First-principles data

Y3Nb2Si3 in P63/mcm | PBE | unit cell volume: 325.4 Å³ | number of formula units Z: 2
C17H15NO2S in P-1 | r²SCAN+rVV10 | volume of the unit cell: 697.0 Å³ | number of atoms in the cell: 72 | volume per atom: 9.680 Å³